DFT results

compound, symmetry, case, method, remark, result
RbCaCrO₄, P2₁/m, -, r2SCAN+U, -, magnetisation 0.098 T
PbSnS₂, Amm2, on the lattice of PbSnSe2, r2SCAN+SOC, doubtful, hole mass (harmonic mean over directions) 0.329 m_e
Ni₂Al, I4/mmm, -, WC, -, density of states within about 0.2 eV of the Fermi level 0.637 states/eV per atom; mean Fermi velocity 3.933 10⁵ m/s
Cs₃Au₂Cl, Immm, -, LDA, -, lowest optical phonon at the zone centre (negative if imaginary) 23.55 cm⁻¹
LaCuO3, Pbcm, "(100) surface, 8.0 Å film", HSE06, -, calculated smallest direct gap 2.258 eV
Y₂GaSbO₇, Imma, recoil-free γ-ray resonance absorption by antimony-121, r2SCAN, -, isomer shift against InSb (Sb) 8.02 mm/s; quadrupole coupling (Sb) -6.02 mm/s; field gradient Vzz (Sb) 13.7 ×10²¹ V/m²; field gradient's asymmetry (Sb) 0.31
GeS, P2₁/m, substitutional Ga impurity at the Ge site, r2SCAN+rVV10 with HSE06 band edges, "The perfect crystal gains by a distortion that a defect or a carrier set off in another calculation, so it is probably unstable at 0 K, and these numbers are for the undistorted form", transition level above valence band (0/-1) 0.05 eV; transition level below conduction band (0/-1) 0.42 eV
ordered RhIn₀.₇₅Ga₀.₂₅, P4/mmm, "(001) face, outermost layer a half-occupied layer of In, subsurface Rh and In", r2SCAN, -, outer atoms move out from slab middle (In) -0.33 Å